Simulation summary

According to DFT (PBEsol), CdGe2 in R-3m (remark: doubtful) has a cell volume V (hexagonal axes, 9 atoms) of 197.7 Å³.
According to PBE0, V4Ba3O13 in C2/c has a cell volume V of 1370 Å³ and a number of formula units Z of 4.
According to DFT (PBEsol), MgCa3O8 in R-3 has a cell volume V (hexagonal axes, 36 atoms) of 432.9 Å³ and a volume per atom of 12.03 Å³.
At the HSE06+D3 level, GaScS2 in R-3m shows a cell volume V (hexagonal axes) of 240.2 Å³ and a number of atoms in the cell of 12.
At the r2SCAN+rVV10 level, PdCuBa2O4 in P21/m shows a cell volume V (Z = 2) of 266.4 Å³ and a volume per atom of 16.65 Å³.
At the DFT (r2SCAN) level, Au2MoTa in Cmmm shows a cell volume V (Z = 2) of 133.7 Å³.
At the PBE+D3 level, Ga2ZnTe4 in Ama2 shows a cell volume V of 850.6 Å³ and a number of atoms in the cell of 28.
At the PBE+SOC level, zincblende BiGa in F-43m shows a cell volume V (8 atoms) of 278.1 Å³.
According to DFT (r2SCAN), RuTiSb2O8 in Amm2 has a cell volume V (24 atoms) of 302.4 Å³.
At the DFT-LDA level, TiP2S6 in R3 shows a cell volume V (hexagonal axes) of 557.4 Å³ and a number of atoms in the cell of 27.
According to DFT (r2SCAN), RhNa3F6 in Fddd has a cell volume V (80 atoms) of 1067 Å³.
According to DFT (r2SCAN), Sn2CaTe3 in P4/mmm has a cell volume V of 782.2 Å³, a number of atoms in the cell of 24 and a volume per atom of 32.59 Å³.
According to DFT (r2SCAN), Co4MgLa in F-43m has a cell volume V of 365.5 Å³ and a number of atoms in the cell of 24.
At the DFT-LDA level, SnPtS4 in Imma shows a cell volume V of 507.4 Å³, a number of formula units Z of 4 and a volume per atom of 21.14 Å³.
According to MACE-MPA-0 (machine-learned potential), Rh2ZnMg in P4/mmm has a cell volume V of 58.55 Å³ and a number of formula units Z of 1.
According to r2SCAN+U+rVV10, lishizhenite (ZnFe2(SO4)4·14H2O) has a cell volume V of 582.4 Å³ and a number of atoms in the cell of 65.
According to hybrid DFT (HSE06), Hf2LaMg3 in P4/mmm (remark: doubtful: it relaxed to a cell whose proportions differ from the given one's by over 8%) has a cell volume V of 145.6 Å³ and a number of formula units Z of 1.
At the r2SCAN+rVV10 level, PbBa2I6 in P-62m shows a cell volume V of 351.9 Å³ and a number of atoms in the cell of 9.
According to MACE-MPA-0 (machine-learned potential), SnSiO4 in Cmmm has a cell volume V (12 atoms) of 122.6 Å³.
At the DFT (r2SCAN) level, AgLi3 in I4/mmm shows a cell volume V (8 atoms) of 133.6 Å³.
At the DFT (r2SCAN) level, AlIrRuCr in F-43m shows a cell volume V of 213.6 Å³, a number of formula units Z of 4 and a volume per atom of 13.35 Å³.
At the PET-MAD-S 1.6 (machine-learned potential) level, BiCd3PAs2 in P-6m2 shows a cell volume V (7 atoms) of 210.7 Å³.
At the DFT-LDA level, SnZn3O4 in P3m1 shows a cell volume V (Z = 1) of 102.9 Å³.
According to r2SCAN+rVV10, HgGeSe3 in P2221 has a cell volume V of 555.6 Å³ and a number of atoms in the cell of 20.